K3La2TbS6 (C2/m, #12) by SCAN+rVV10 (remark: another spin order may be lower) -> magnetic moment per formula unit 6.0 μB
Pb3SiO5 (P21) by DFT-PBE -> magnetic moment per formula unit 0.00 μB
TiMnFe2Ir2Al2 (P-4m2, #115) by WC (remark: another spin order may be lower) -> magnetic moment per formula unit 3.08 μB
Fe2TeO5 (P2_1, #4) by r2SCAN+rVV10 -> magnetic moment per formula unit 0.00 μB